formula	space group	method	result
CHf4N2	I4/mmm	DFT-PBEsol	unit cell volume 186.4 Å³; number of formula units Z 2; volume per atom 13.31 Å³
CGa2Hf2	R-3m	hybrid DFT (HSE06)	conventional cell volume (hexagonal axes) 262.0 Å³; number of formula units Z 3
HfLaNaO4	P4/nmm	PET-OMat-S (machine-learned potential)	cell volume (14 atoms) 211.5 Å³; volume per atom 15.11 Å³
kagome-staircase Ni3O8V2	-	r²SCAN+D3	unit cell volume (Z = 4) 542.4 Å³
AlAs2GaInSb	Cm	PBE0+SOC	cell volume V (Z = 4) 640.6 Å³
BrCl3GaLi	P1	DFT (r2SCAN)	volume of the unit cell 168.5 Å³; number of formula units Z 1
TaMoC2	P-3m1	SevenNet-0 (machine-learned potential)	cell volume 44.93 Å³; number of atoms in the cell 4
wurtzite GaN	P63mc	PW91	volume of the conventional unit cell 46.90 Å³; number of formula units Z 2
Cd4N2Se	Cmcm	PET-OMat-S (machine-learned potential)	conventional cell volume (Z = 4) 497.9 Å³
Ir2Cu3	C2/m	PET-MAD-S 1.6 (machine-learned potential)	unit-cell volume 129.0 Å³; number of formula units Z 2
Na3Os5Pb2	P21/c	DFT (r2SCAN)	cell volume (Z = 8) 1787 Å³
Zr3NbC4	Cmmm	DFT (r2SCAN)	unit cell volume 200.8 Å³; number of formula units Z 2
Ta6GeSb	Pm-3	DFT (LDA)	conventional cell volume 137.0 Å³; number of formula units Z 1
AlO5SiV	Pnma	hybrid DFT (HSE06)	unit-cell volume 357.1 Å³; number of formula units Z 4
CoSe4Ti2	C2/m	MACE-MPA-0 (machine-learned potential)	volume of the conventional unit cell 258.9 Å³; number of atoms in the cell 14; volume per atom 18.49 Å³
PdPt2Y	Cmmm	HSEsol	volume of the conventional unit cell (8 atoms) 133.1 Å³; volume per atom 16.63 Å³
AgLi	P-6m2	DFT (r2SCAN)	conventional cell volume 32.52 Å³; number of formula units Z 1
fcc Pd	-	PET-OMAD-S (machine-learned potential)	unit cell volume (4 atoms) 58.14 Å³; volume per atom 14.54 Å³
CaO8Ti2W	C2/m	DFT (r2SCAN)	unit-cell volume 289.0 Å³; number of formula units Z 2
Al3GaO12Y4	P-1	DFT (LDA)	volume of the conventional unit cell 201.7 Å³; number of formula units Z 1; volume per atom 10.08 Å³
Mn4NTi4	P4/mmm	DFT (r2SCAN)	unit cell volume 123.8 Å³; number of formula units Z 1; volume per atom 13.75 Å³
CoCuZr4	Cmmm	DFT (r2SCAN)	unit cell volume 223.7 Å³; number of atoms in the cell 12
HfTi	P4/mmm	LAK	unit cell volume 42.02 Å³; number of formula units Z 1
SrGaB2O6	R-3	PET-OMat-S (machine-learned potential)	volume of the conventional unit cell (hexagonal axes, 30 atoms) 352.4 Å³
Ac3H4N3Sr2	I4/mmm	DFT (r2SCAN)	volume of the conventional unit cell 442.1 Å³; number of formula units Z 2
InS2Tl	R-3m	DFT (r2SCAN)	volume of the conventional unit cell (hexagonal axes, 12 atoms) 291.0 Å³; volume per atom 24.25 Å³
Al3N4Y	Cm	DFT (r2SCAN)	conventional cell volume 195.5 Å³; number of formula units Z 2
ordered ZrS1.5Te0.5	P3m1	vdW-DF-C09	unit-cell volume 143.2 Å³; number of atoms in the cell 6
Mg2AlNbO6	Fm-3m	SevenNet-l3i5 (machine-learned potential)	unit-cell volume (Z = 4) 447.6 Å³
NiAs2	Fm-3m	MACE-MPA-0 (machine-learned potential)	volume of the unit cell (Z = 4) 205.5 Å³; volume per atom 17.12 Å³
NbBe2C2	P-3m1	DFT (r2SCAN)	volume of the unit cell 43.10 Å³; number of atoms in the cell 5
IInLa	P-3m1	vdW-DF-cx	unit cell volume 213.8 Å³; number of formula units Z 2